Compound; Symmetry; Functional; Result
S6Sr2UV; P-1, No. 2; r²SCAN; "average net Bader charge per Sr atom 1.59 e; average net Bader charge per U atom 2.13 e; average net Bader charge per V atom 1.59 e; average net Bader charge per S atom -1.15 e"
In3Ir; Cmcm, No. 63; r2SCAN+SOC; average DOS within approximately ±0.4 eV of the Fermi level 0.368 states/eV per atom